Calculated properties

We ran r²SCAN on intermetallic Cu3Ag (C2/c) and found that its width of hyperbolic range is 0.00 eV and its mean interband ε2 from 800 to 2500 nm is 3.6.

When intermetallic AgAu4ZnAl2 (R-3m) is calculated with r²SCAN, the width of hyperbolic range is 0.00 eV and the mean interband ε2 from 800 to 2500 nm is 17.

When intermetallic Fe2Pt (Immm) is calculated with r²SCAN, the width of hyperbolic range is 0.00 eV and the mean interband ε2 from 800 to 2500 nm is 30.

When LaMg5Ni2 (Immm) is calculated with r²SCAN, the width of hyperbolic range is 0.00 eV and the mean interband ε2 from 800 to 2500 nm is 42.

When intermetallic BaAg6Bi2 (P4/mmm) is calculated with r2SCAN+rVV10, the width of hyperbolic range is 0.00 eV and the mean interband ε2 from 800 to 2500 nm is 24.

We ran r²SCAN on intermetallic CaMgAg6 (Pmm2) and found that its width of hyperbolic range is 0.00 eV and its mean interband ε2 from 800 to 2500 nm is 49.

We ran r²SCAN on SrNi5B2 (Immm) and found that its width of hyperbolic range is 0.00 eV and its mean interband ε2 from 800 to 2500 nm is 35.

We ran r²SCAN on Ni3B (trinickel boride) (Pnma) and found that its width of hyperbolic range is 0.00 eV and its mean interband ε2 from 800 to 2500 nm is 55.

We ran r2SCAN+rVV10 on the tin arsenide Sn4As3 (R-3m) and found that its width of hyperbolic range is 0.00 eV and its mean interband ε2 from 800 to 2500 nm is 46.

We ran r²SCAN on intermetallic Mg3Rh3In (R-3m) and found that its width of hyperbolic range is 0.00 eV and its mean interband ε2 from 800 to 2500 nm is 22.

When the palladium selenide Pd2Se (C2/c) is calculated with r²SCAN, the width of hyperbolic range is 0.00 eV and the mean interband ε2 from 800 to 2500 nm is 52.

When DyPt2Ge2 (I4/mmm) is calculated with r²SCAN, the width of hyperbolic range is 0.00 eV and the mean interband ε2 from 800 to 2500 nm is 29.